Simulation summary

Formula; Space group; System; Theory; Theoretical bandgap energy [eV]; expt.
aluminum antimonide; -; -3.6% biaxial strain in the (001) plane, other dimensions held; HSE06; 1.52; unstrained AlSb (sphalerite, F-43m): band gap 1.6 eV (298 K)
Cu₂HgSnTe₂S₂; No. 121; random-alloy phase; HSE06; 0.46; -
HfTaTi4; C2/m; -; HSE12s; 0.00; -
Ag5AuIn2; I4/mmm; -; HSE06; 0.00; -
C₁₇H₁₈OS₂; No. 45; -; HSE06; 4.37; -
Na₂(N₃)Cl; No. 166; -; DD-r2SCANH; 8.03; -
Cu₂ZrTeSeS; No. 12; -; HSE06; 0.73; -
Cs2Pt3PaO12; R-3m; -; HSE06; 0.00; -
Na6MgH8; Fm-3m; -; HSE06; 4.65; -
AgIn(Te₀.₇₅Se₀.₂₅)₂; No. 122; random-alloy phase; HSE06; 0.91; -
TiV2C2; Immm; -; HSE06; 0.00; -
YHgIn₂; No. 123; -; r²SCAN; 0.00; -
RhPtP; No. 216; -; HSE06; 0.00; -
Sr₂TaPt₇P₃; No. 119; -; HSE06; 0.00; -
Ag₂In; No. 63; +1.5% biaxial strain in the (001) plane; HISS; 0.00; -
RhAgP₂O₈; No. 12; -; MS-PBEl; 0.00; -
ZrSnO₄; No. 13; -; DD-r2SCANH with spin-orbit coupling; 6.23; -
MoW₂Co; No. 40; -; HSE12s; 0.00; -
BaCaGa; P-1; -; HSE06; 0.00; -
LaRhGe₂; No. 63; -; r²SCAN; 0.00; -
WRh₃Ir₂; No. 59; -; r²SCAN; 0.00; -
La₂B₈O₁₅; No. 13; -; r²SCAN; 5.19; -
BaRh2Zn3; P6/mmm; -; HSE06; 0.00; -
SbXeF7; P21/c; -; r2SCAN+rVV10; 3.42; -